Simulation summary

YCoSn in P-62m by r²SCAN -> energy above the convex hull 133 meV/atom, atomization energy per atom 4.47 eV atom⁻¹, N(EF) 0.46 per eV per atom, bare Sommerfeld coefficient 3.27 mJ/(mol K²), calculated density 7.31 g/cm^3, formation energy with SOC -0.436 eV atom⁻¹
MoWVSnS8 in Cm by PBEsol+DMFT -> electronic specific-heat coefficient γ 30.98 mJ/(mol K²)
Li8PuO6 in R-3 by r²SCAN -> entropy of lattice vibrations at 50 K 10 J/(mol K), entropy of lattice vibrations at 100 K 44 J/(mol K), entropy of lattice vibrations at 200 K 144 J/(mol K), entropy of lattice vibrations at 298 K 243 J/(mol K), entropy of lattice vibrations at 600 K 465 J/(mol K), entropy of lattice vibrations at 1000 K 646 J/(mol K)
Pr3Ni6Ga2 in Im-3m by r²SCAN -> energy above the convex hull 26 meV/atom, N(EF) 0.65 per eV per atom, bare Sommerfeld coefficient 16.9 mJ/(mol K²), calculated density 8.20 g/cm^3, net non-4f magnetic moment 0.49 μB per formula unit